Computed values

At the DFT-HSE06 level, an α-Al2O3(10-11) slab (outermost layer O, subsurface Al, O and Al, from the bulk band edges) shows a surface ionization energy of 9.38 eV.
According to DFT-r2SCAN, Ga12PdSc4 (Im-3m, No. 229) has a gallium 4p occupation number per atom of 2.2 and a mean energy of the filled gallium 4p states measured from the Fermi level of -3.90 eV.
At the DFT-r2SCAN level, Ru5WTa6 (Immm, No. 71) shows a real relative permittivity (n² − k²) at 633 nm of 11 and an absorptive part ε_2 of the complex permittivity for 633 nm light of 25.
At the r²SCAN+rVV10 level, the 119Sn Mössbauer spectrum of SnGeSe3 (P2_1/c, No. 14) shows a tin isomer shift referenced to SnO2 or CaSnO3 of 3.58 mm/s, a nuclear quadrupole splitting of Sn of 0.88 mm/s, a main component V_zz of the EFG tensor at Sn of -10.5 ×10²¹ V/m² and a Sn quadrupolar asymmetry parameter η_Q of 0.26.
At the DFT-r2SCAN level, ZnCu4La2Ge3 (P-4m2, No. 115) shows a bulk modulus K of 100 GPa.
According to DFT-r2SCAN, Sc2Ir3Ga5 (Cmc21) has a N(E_F) with SOC of 0.45 per eV per atom.
According to DFT-r2SCAN, SnGaMn (I4/mmm, No. 139) has an elastic shear modulus of 38.3 GPa, a Young's modulus E of 96.5 GPa, a Poisson's ratio (μ) of 0.26, a theoretical density of 7.13 g/cm3, a bulk modulus of elasticity of 65.8 GPa and a universal anisotropy index A^U of 0.22.
At the r²SCAN+rVV10 with HSE06 band edges level, F on O's site in CsOH·3H2O (P21/c) (site 4e at 0.3 0.53 0.11, in the growth that favours it most) shows an E_form at the VBM (q = +1) of -3.18 eV and an E_form at the VBM (q = -1) of 6.06 eV.
At the DFT-r2SCAN level, C on N's site next to Li on Al's site in wurtzite AlN (P63mc) (remark: C_N–Li_Al(+2) has rearranged away from the named sites; C_N–Li_Al can rearrange into a lower defect) shows a binding energy of the complex for C_N^{•} + Li_Al^{•} -> (C_N–Li_Al)^{••} (positive = bound) of 3.25 eV.
According to a learned potential, Reuss's bound at 300 K, on a structure that the potential relaxed and DFT didn't, PmPd7As2 (Fm-3m) has a K_R (300 K, MLIP) of 145.8 GPa.
According to DFT-r2SCAN, CoGdH6 (R-3m, No. 166) has a ΔE to next VB (same spin) of 0.00 eV.
At the DFT-r2SCAN level, TaSi2 (Cmcm) (on the lattice of HfSi2) shows a ⟨d_NN⟩ of 2.583 angstrom and a mean Ta-site bond distance (CN = 10) of 2.781 angstrom.